Calculated properties

r2SCAN+rVV10 shifted to the HSE06 gap gives Mo2WTe2Se4 (space group P3m1, #156) a RI (long-wavelength limit) of 3.66, an electronic contribution to the dielectric constant of 13.4, an index of refraction n for 589 nm light of 4.29, a long-wavelength Δn of 0.824, a refractive-index anisotropy at 589 nm of 1.181 and a direct absorption onset at α = 1 μm⁻¹ of 1.54 eV.
r2SCAN shifted to the HSE06 gap+SOC gives SnBi12O20 (space group I23, #197) a RI (long-wavelength limit) of 2.38, an electronic contribution to the dielectric constant of 5.66, an index of refraction n for 589 nm light of 2.50, a V-number of 14, a direct absorption onset at α = 1 μm⁻¹ of 3.49 eV and a calculated absorption onset relative to the band gap of 0.26 eV.
r2SCAN+rVV10 shifted to the HSE06 gap predicts that K3AsS4 (space group Pnma) has a RI (long-wavelength limit) of 1.98, an electronic contribution to the dielectric constant of 3.93, an index of refraction n for 589 nm light of 2.06, a long-wavelength Δn of 0.034, a refractive-index anisotropy at 589 nm of 0.047 and a V-number of 17.
r2SCAN shifted to the HSE06 gap gives Bi4Cu3V2O14 (space group P-1) a RI (long-wavelength limit) of 2.18, an electronic contribution to the dielectric constant of 4.76, an index of refraction n for 589 nm light of 2.24, a long-wavelength Δn of 0.131, a refractive-index anisotropy at 589 nm of 0.153 and a V-number of 26.
r2SCAN shifted to the HSE06 gap predicts that AmK2F7 (space group C2/c, #15) has a RI (long-wavelength limit) of 1.75, an electronic contribution to the dielectric constant of 3.06, an index of refraction n for 589 nm light of 1.91, a long-wavelength Δn of 0.067, a refractive-index anisotropy at 589 nm of 0.055 and a direct absorption onset at α = 1 μm⁻¹ of 2.38 eV.
r2SCAN+rVV10 shifted to the HSE06 gap gives CdBrCl (space group R3m, #160) a RI (long-wavelength limit) of 1.93, an electronic contribution to the dielectric constant of 3.71, an index of refraction n for 589 nm light of 1.97, a long-wavelength Δn of 0.039, a refractive-index anisotropy at 589 nm of 0.042 and a V-number of 30.
r2SCAN+U shifted to the HSE06 gap predicts that MnLuCsO3 (space group Cmcm, #63) has a RI (long-wavelength limit) of 1.88, an electronic contribution to the dielectric constant of 3.55, an index of refraction n for 589 nm light of 1.93, a long-wavelength Δn of 0.067, a refractive-index anisotropy at 589 nm of 0.076 and a V-number of 24.
r2SCAN+U shifted to the HSE06 gap gives InFeBi2O6 (space group R3, #146) a RI (long-wavelength limit) of 2.34, an electronic contribution to the dielectric constant of 5.46, an index of refraction n for 589 nm light of 2.44, a long-wavelength Δn of 0.079, a refractive-index anisotropy at 589 nm of 0.104 and a V-number of 16.